At the GGA-PBEsol level, TlCl in Pm-3m shows a Γ-point TO mode frequency of 50.2 cm⁻¹. As measured, it has a zone-centre TO phonon of 63 cm⁻¹ (infrared reflectivity oscillator fit).